Simulation summary

Task: estimate the DFT-HSE06 result for ZnCN2 [I-4m2].
Answer: unit cell volume 106.4 Å³ and number of atoms in the cell 8

Q: What does r2SCAN+U+rVV10 give for Tl2CoI4 [P21]?
A: The unit cell volume is 543.1 Å³ and the number of formula units Z is 2.

Task: estimate the r2SCAN+SOC result for Ag2TlBiI4Br2 [P1].
Answer: unit cell volume (10 atoms) 386.5 Å³

Task: estimate the MACE-MPA-0 (machine-learned potential) result for CrB-type CaSi [Cmcm].
Answer: unit cell volume 188.8 Å³ and number of atoms in the cell 8

Task: estimate the DFT-PBEsol result for I2Nb3Se16Ta [I222, no. 23].
Answer: unit cell volume 1135 Å³ and number of formula units Z 2

Q: What does PET-MAD-S 1.6 (machine-learned potential) give for O2W [Fm-3m, no. 225]?
A: The unit cell volume is 115.4 Å³ and the number of formula units Z is 4.

Q: What does MACE-MPA-0 (machine-learned potential) give for Zr2HfSiO8 [I-4]?
A: The unit cell volume (24 atoms) is 264.7 Å³.

Q: What does DFT-r2SCAN give for C4In3Nb6 [P63/mmc, no. 194]?
A: The unit cell volume (26 atoms) is 390.3 Å³.

Task: estimate the DFT-r2SCAN result for Pd2Ga3 [P-3m1].
Answer: unit cell volume (Z = 1) 81.03 Å³

Q: What does DFT-r2SCAN give for Hf6O11(CO3) [P-1]?
A: The unit cell volume (Z = 2) is 484.3 Å³.

Task: estimate the EAM (force field) result for Fe7Ni3Pt4 [Pm, no. 6].
Answer: unit cell volume 167.3 Å³ and number of atoms in the cell 14

Q: What does r2SCAN+U give for CsF6U [R-3, no. 148]?
A: The unit cell volume (hexagonal axes) is 462.2 Å³, the number of formula units Z is 3 and the volume per atom is 19.26 Å³.

Q: What does DFT-HSE06 give for B2C8Sr [C2/c, no. 15]?
A: The unit cell volume (44 atoms) is 546.0 Å³.

Q: What does DFT-PBE give for CdMgSe2 [R3m, no. 160]?
A: The unit cell volume (hexagonal axes) is 339.0 Å³, the number of formula units Z is 3 and the volume per atom is 28.25 Å³.

Q: What does DFT-r2SCAN give for FNa2O2Rh [P-3m1, no. 164]?
A: The unit cell volume is 132.8 Å³, the number of formula units Z is 2 and the volume per atom is 11.07 Å³.

Q: What does CHGNet 0.3.0 (machine-learned potential) give for Sn [Pm-3m]?
A: The unit cell volume (1 atom) is 31.15 Å³.

Task: estimate the r2SCAN+rVV10 result for C15H13Cl2N3O5Pt [P-1, no. 2].
Answer: unit cell volume (Z = 2) 814.3 Å³

Task: estimate the MS-PBEl result for CuOSeY [P4/nmm, no. 129].
Answer: unit cell volume (Z = 2) 131.8 Å³

Task: estimate the DFT-PBEsol result for Ti2Zn [P63/mmc].
Answer: unit cell volume 93.18 Å³ and number of formula units Z 2

Q: What does DFT-r2SCAN give for GeNa2OSe2 [Cmc21, no. 36]?
A: The unit cell volume (24 atoms) is 552.7 Å³.

Q: What does rev-vdW-DF2 give for HO3PSn [Cc, no. 9]?
A: The unit cell volume (Z = 4) is 339.4 Å³.

Task: estimate the PET-OMat-S (machine-learned potential) result for Cd2SSe [P-4m2, no. 115].
Answer: unit cell volume 111.9 Å³ and number of formula units Z 1

Task: estimate the rVV10 result for powellite (CaMoO4).
Answer: unit cell volume 317.1 Å³, number of formula units Z 4 and volume per atom 13.21 Å³

Q: What does optB88-vdW give for O3PdTe [P21/m, no. 11]?
A: The unit cell volume (10 atoms) is 154.2 Å³ and the volume per atom is 15.42 Å³.